Simulation summary

## Mg9Sb2AsN3 (Cmmm, no. 65)
r2SCAN+rVV10 results
total spin moment: 0.00 μB per formula unit

## NiBeSi (Pnma)
r²SCAN results
total magnetization: 0.00 μB per formula unit

## L12 CrPd3
WC results
remark: not the ground state
net moment: 2.65 μB/formula unit

## TiCr2AlC2 (P63/mmc)
HSE results
remark: other calculations of this phase find no net moment
total magnetic moment: 4.71 μB per formula unit

## Tl5Se2Cl (P4/ncc, no. 130)
r2SCAN+rVV10 results
magnetic moment per formula unit: 0.00 μB

## Na2Li4S3 (I4/mmm)
r2SCAN+rVV10 results
total magnetization: 0.00 μB per formula unit

## Cs2Li2SnO4 (P-1)
HSE results
magnetic moment: 0.00 μB/formula unit

## Ba2GaIrO2 (P4/nmm)
r²SCAN results
total magnetic moment per formula unit: 0.00 μB